Computed values

NbNiCuAl in P63mc; vdW-DF3-opt1; unit cell volume: 109.3 Å³; number of atoms in the cell: 8